Calculated properties

compound, space group, theory, remark, result
monoclinic C12H12CdN10O2, #14, r2SCAN+rVV10, -, unit-cell volume (Z = 2) 706.0 Å³
tetragonal CaAuZn2Pb, #107, hybrid DFT (HSE06), -, unit-cell volume (10 atoms) 227.4 Å³
CuHg2GaSe4, I-4, DFT-PBEsol, -, unit-cell volume (16 atoms) 397.9 Å³
antifluorite Li2S, #225, PET-OMat-S (machine-learned potential), -, unit-cell volume 184.9 Å³; number of formula units Z 4
cubic Cu2AuIn, #216, SevenNet-l3i5 (machine-learned potential), -, unit-cell volume 257.6 Å³; number of atoms in the cell 16
orthorhombic MgZn2HgSe4, #42, hybrid DFT (HSE06), -, unit-cell volume (32 atoms) 812.1 Å³
orthorhombic La3Pd4Si4, #71, DFT (r2SCAN), -, unit-cell volume 451.2 Å³; number of atoms in the cell 22
Mg3Cr2F12, P-421m, DFT (r2SCAN), -, unit-cell volume (Z = 2) 385.6 Å³; volume per atom 11.34 Å³
cubic Na2LiAlH6, #225, DFT (r2SCAN), -, unit-cell volume 387.2 Å³; number of atoms in the cell 40; volume per atom 9.680 Å³
trigonal CsLuZnF6, #149, DFT-PBEsol, -, unit-cell volume 175.5 Å³; number of formula units Z 1
tetragonal Ti4AgIn, #123, DFT (r2SCAN), -, unit-cell volume (Z = 1) 107.2 Å³
hexagonal MoVP2I2, #187, DFT (LDA), doubtful, unit-cell volume (Z = 1) 130.2 Å³; volume per atom 21.70 Å³
tetragonal GeC3, #115, MACE-MPA-0 (machine-learned potential), -, unit-cell volume 34.97 Å³; number of formula units Z 1
trigonal SrMg2As2, #164, HSEsol, -, unit-cell volume 122.3 Å³; number of atoms in the cell 5
tetragonal NiCoFeF6, #102, r2SCAN+U, -, unit-cell volume (18 atoms) 210.1 Å³; volume per atom 11.67 Å³
cubic BaZrO3, Pm-3m, DFT-PBE, -, unit-cell volume (Z = 1) 75.75 Å³